DFT results

Calculations on Heusler Ru2MnGa (Fm-3m) with r²SCAN yield a ruthenium 4d density of states at the Fermi energy per eV per ruthenium atom of 0.63, a manganese 3d density of states at the Fermi energy per eV per manganese atom of 0.38, a gallium 4s density of states at the Fermi energy per eV per gallium atom of 0.006 and a gallium 4p density of states at the Fermi energy per eV per gallium atom of 0.043.